DFT results

compound; space group; case; theory; remark; E_vac − EF [eV]
Sc₂Mg₂CuAu₂Zn; P-4m2; (101) slab, terminated by 2 Mg, with 2 Au beneath; r²SCAN; -; 3.46
Fe5Si2B; I4/mcm; (100) surface; r²SCAN; -; 4.64
YNbSn; P4/nmm; (100) slab, 4.2 Å slab; HSE; -; 3.32
Ta₅Ru₃; P4/mmm; (110) slab, 6.7 Å slab; HISS; -; 4.66
TaPd3; -; (10-10) film, about 14 Å thick ({10-10} on the underlying hexagonal axes); HSE; -; 4.77
BaSc₃O₅; Cmcm; (130) slab; r²SCAN; -; 2.27
antiperovskite Fe₃NiN; -; (100) slab, Fe₂N-terminated, with FeNi beneath; r²SCAN; -; 4.27
Ti2Ta; -; (10-11) film, about 9 Å thick; r²SCAN; -; 4.52
Ta₅Rh₄Pt; P4/mmm; (110) slab, 8.0 Å slab; r²SCAN+D3(BJ)+SOC; -; 4.57
Ni3BeSi4; R-3m; (11-20) surface, no spin; r²SCAN; -; 4.95
InTaS₂; P-6m2; (10-12) slab, terminated by half a layer of S, with TaS beneath; r²SCAN; -; 4.72
La₂NiRhGe₄; Amm2; (001) slab, Ge-terminated, with La beneath; r²SCAN; -; 4.46
RhPtGe4; P4/mmm; (101) surface; r²SCAN; -; 4.60
BaFe₂Al₉; P6/mmm; (21-31) slab; r²SCAN; -; 3.85
InSb₂Se; -; freestanding sheet; optB86b-vdW; doubtful; 5.45
ScAuSi; P-6m2; (10-10) slab, Au-terminated, with Sc beneath; r²SCAN; -; 5.01